{"compound": "La3Au4Zn4", "space_group": "Immm", "method": "r²SCAN", "stiffness matrix element C44 [GPa]": 19.8, "stiffness matrix element C55 [GPa]": 16.1, "stiffness matrix element C66 [GPa]": 10.4}
{"compound": "Heusler ScNi2Sn", "space_group": "Fm-3m", "method": "r²SCAN", "square root of the per-axis mean-square displacement (MSD) of Sc at 298 K [angstrom]": 0.075, "square root of the per-axis mean-square displacement (MSD) of Ni at 298 K [angstrom]": 0.106, "square root of the per-axis mean-square displacement (MSD) of Sn at 298 K [angstrom]": 0.075}
{"compound": "La2Pt6SnB", "space_group": "R-3m", "method": "r²SCAN", "spectral extent of optical hyperbolicity [eV]": 0.00, "average imaginary part of the interband relative permittivity (800–2500 nm)": 30}
{"compound": "Mn2Fe3Zn4", "space_group": "P-3m1", "system": "at a pressure of 12 GPa", "method": "HSE", "magnetization M [Bohr magnetons per atom]": 1.7}
{"compound": "LiSiBO4", "space_group": "I-4", "system": "temp. 300 K", "method": "r²SCAN", "lattice thermal conductivity κL [W/m-K]": 28, "lattice thermal conductivity without isotope scattering [W/m-K]": 29, "κL at 100 nm grain size [W/m-K]": 17, "lattice thermal diffusivity (D_lat) [mm²/s]": 11, "isochoric heat capacity Cv [MJ/(m³ K)]": 2.49, "anharmonic phonon linewidth as a percentage of phonon frequency (weighted by heat capacity)": 0.83}
{"compound": "K3Cd2SbO6", "space_group": "C2/m", "system": "Si on Sb's site", "method": "r²SCAN with HSE06 band edges", "remark": "further charges may be stable", "trap level Et − Ev (0/−1) [eV]": 1.67, "trap depth Ec − Et (0/−1) [eV]": 1.66}
{"compound": "Pt2Se3", "space_group": "R-3m", "method": "r²SCAN+rVV10", "frequency of the highest phonon mode [cm⁻¹]": 229, "average phonon frequency [cm⁻¹]": 159, "TD derived from the average phonon frequency [K]": 305, "maximum phonon gap [cm⁻¹]": 0, "ZPVE [meV atom⁻¹]": 29.6, "specific heat capacity at constant volume cV (T = 298 K) [J/(g K)]": 0.188}
{"compound": "Fe3Ir", "space_group": "Fm-3m", "method": "r²SCAN", "local magnetic moment on Ir [μB]": 0.90}
{"compound": "MgPd3", "space_group": "I4/mmm", "method": "r²SCAN", "formation energy per atom [eV atom⁻¹]": -0.5}
{"compound": "tetragonal SrSnO3", "system": "point defect V_O, 4a position (0, 0, 0.25), optimal growth conditions for forming this defect", "method": "r²SCAN with HSE06 band edges", "formation energy at the VBM for charge state +2 [eV]": -3.87}
{"compound": "DyPdIn", "space_group": "P-62m", "method": "r²SCAN", "plasma frequency ωp [eV]": 3.8, "rms Fermi velocity [×10⁶ m/s]": 0.35, "Allen–Dynes logarithmically averaged phonon energy [meV]": 9.5, "coupling-weighted RMS phonon energy [meV]": 11, "λ⟨ω²⟩ [meV²]": 100, "median phonon energy weighted by α²F(ω)/ω [meV]": 10}
{"compound": "Zr5Sn3N", "space_group": "P6_3/mcm", "method": "r²SCAN", "Sn-site Vzz [×10²¹ V/m²]": -15.9, "asymmetry parameter of the electric field gradient at Sn": 0.77, "N-site Vzz [×10²¹ V/m²]": -1.05, "asymmetry parameter of the electric field gradient at N": 0.00, "absolute value of eQV_zz/h at the nitrogen nucleus [MHz]": 0.520, "N NQR frequency ν_NQR (highest line) [MHz]": 0.390}
{"compound": "Cs2LiNbTe4", "space_group": "Fddd", "method": "r²SCAN+rVV10", "minimum niobium–tellurium bond distance d_min [angstrom]": 2.62, "minimum lithium–tellurium bond distance d_min [angstrom]": 2.74, "minimum cesium–tellurium bond distance d_min [angstrom]": 3.87}
{"compound": "TiNb2Se6", "space_group": "C2/m", "method": "r²SCAN+rVV10", "optical reflectivity R at 450 nm [%]": 25, "optical reflectivity R at 550 nm [%]": 32, "optical reflectivity R at 633 nm [%]": 43, "optical reflectivity R at 650 nm [%]": 44}
{"compound": "Na2TlGaBr4", "space_group": "P2/m", "method": "r²SCAN+rVV10", "calculated band gap [eV]": 3.0}
{"compound": "antifluorite Rb2S", "space_group": "Fm-3m", "system": "electrons", "method": "HSE06 + SOC", "Seebeck coefficient at 600 K and a carrier concentration of 1e+18 cm⁻³ [uV/K]": -450, "Seebeck coefficient at 600 K and a carrier concentration of 1e+19 cm⁻³ [uV/K]": -257, "Seebeck coefficient at 600 K and a carrier concentration of 1e+20 cm⁻³ [uV/K]": -95}